* PdSi on Si(001), with segregated Ir: r²SCAN with HSE06 band edges (remark: this method failed its lab check) Schottky barrier to the conduction band 0.64 eV, Schottky barrier to the valence band 0.48 eV
* glassy In₁₁Ge₄₈Se₁₆S₂₅: r²SCAN+rVV10 (remark: a learned potential made the glass) density ρ 4.67 g/cc
* SnS (Cmc21), (010) surface, ending in Sn over S: r²SCAN+rVV10 E_cleav 32.2 meV/Å², mean of the two principal surface stresses (tension positive) 0.0 N/m
* BaSr2CaCu (P4/mmm): r2SCAN volume-normalized absorption cross section of a small nanosphere in water (400–700 nm) 50 μm²/μm³, volume-normalized absorption cross section of a small nanosphere in water (700–1350 nm) 8.7 μm²/μm³
* Ni2Pt (C2/m), (001) surface, ending in Ni over Pt and, on the other side, ending in Pt over Ni: r2SCAN average surface formation energy 2.26 J m⁻², average tensile surface stress (τ11 + τ22)/2 2.2 N/m
* NbSb₂ (niobium diantimonide) (C2/m), p-type carriers: r²SCAN+SOC (remark: The undoped crystal's own electrons and holes change the coefficient by 10 μV/K or more up to 10²⁰ per cm³ at 300 K, up to 10²¹ at 600 K and up to 10²¹ at 900 K, and the second set's often at heavier doping and lower temperature too. Those values, of which some even have their sign reversed, hang on the overlap, and on giving electrons and holes the same relaxation time. HSE06 gives these bands no gap) thermopower at 600 K for a doping level of 1e+18 cm⁻³ -18 uV/K, thermopower at 600 K for a doping level of 1e+19 cm⁻³ -17 uV/K, thermopower at 600 K for a doping level of 1e+20 cm⁻³ -6 uV/K, thermopower at 600 K for a doping level of 1e+21 cm⁻³ 51 uV/K
* CdSbP (C2), (112̄) face: r²SCAN+rVV10 specific surface energy 0.59 J m⁻²
* Mn₂NiCuN (P4/mmm): r2SCAN 2p-projected electron count per N site in the occupied bands 4.4, nitrogen 2p band centre (filled states only, Fermi level at zero) -6.53 eV
* AlGeP (P3m1): r2SCAN (remark: signs depend on the cell's orientation) e15 coefficient -0.05 C/m², e22 coefficient -0.03 C/m², e31 coefficient -0.01 C/m², e33 coefficient 0.10 C/m²
* Pd2AuTl (Pm-3m): SCAN average DOS within approximately ±0.4 eV of the Fermi level 0.423 states/eV per atom
* TlMnVF₆ (C2): r²SCAN+U shifted to the HSE06 gap principal refractive index at 589 nm (axis inclined 31° to c) 1.55, n(589 nm) at 32° from the a axis 1.57, refractive index at 589 nm for light polarized along b 1.57
* In₄SiS₄ (Cc): HSE06+SOC intrinsic electrical conductivity in the most conductive direction divided by the relaxation time at 600 K 0.00016 ×10¹⁸ per Ω m s, intrinsic electrical conductivity in the most conductive direction divided by the relaxation time at 900 K 0.013 ×10¹⁸ per Ω m s, intrinsic conductivity per relaxation time σ/τ at 600 K along the second most conductive axis 0.00010 ×10¹⁸ per Ω m s, intrinsic conductivity per relaxation time σ/τ at 900 K along the second most conductive axis 0.0081 ×10¹⁸ per Ω m s, intrinsic conductivity per relaxation time σ/τ at 600 K along the least conductive axis 4.5e-05 ×10¹⁸ per Ω m s, intrinsic conductivity per relaxation time σ/τ at 900 K along the least conductive axis 0.0036 ×10¹⁸ per Ω m s
* Pt₂PdAl (P4/mbm), Ga_Al center, 1 out of 8: PBEsol average DOS within approximately ±0.4 eV of the Fermi level 0.621 states/eV per atom
* HfCr₅P₃ (P2₁/m): r2SCAN incompressibility 121 GPa
* Ba₂EuPuO₆ (P2₁/c): r²SCAN+U magnetization M 0.00 μB/atom
* Pt₄Pd₆LiZn (I4/mmm): PBEsol softest optical mode frequency at q = 0 (negative if unstable) 61.62 1/cm
* NaCuAlF₆ (P3̄1c): HSE06 calculated smallest direct gap 4.47 eV
* Ca₃Mg₂In₄ (C2/m): r2SCAN (remark: metallic, and in good metals electrons carry most of the heat) B/G 1.37, compressional wave velocity 4.21 km/s, vt 2.56 km/s, Debye sound velocity vD 2.83 km/s, ΘD 281 K, minimum lattice thermal conductivity 0.58 W m⁻¹ K⁻¹
* SrCuScTeS₂ (Cmcm): r2SCAN Fröhlich coupling constant α for electrons 1.88, electron polaron binding energy 57 meV, electron effective mass including polaronic renormalisation 1.5 m₀, hole Fröhlich coupling constant 1.42, hole polaron binding energy 43 meV, hole effective mass including the polaron correction 0.66 m₀
* NiCu₂Pt (P4/mmm), at the lattice parameters of NiCu₂In: WC average DOS within approximately ±0.2 eV of the Fermi level 1.342 states/eV per atom, Fermi velocity averaged over the Fermi surface 2.578 10⁵ m/s, spin polarization near EF -16.45 %, maximum site-projected spin moment 0.126 Bohr magnetons
* MgMnV4O12 (P1): r²SCAN+U shortest V–O distance 1.63 Å, shortest Mn–O distance 1.94 Å, shortest Mg–O distance 2.01 Å
* CoGa(111) on a thulium(0001) substrate: r²SCAN+rVV10 work of separation (WoS) 4.34 J m⁻², closest atomic contact across the interface 2.41 Å, V_CPD 1.10 eV
* Fr2TeCl6 (Fm-3m): MGGAC hole conductivity effective mass (directional harmonic mean) 3.082 m₀, median energy of optical transitions 8.961 eV
* CaPdGe₃ (P2/m): r2SCAN E_f -0.49 eV per atom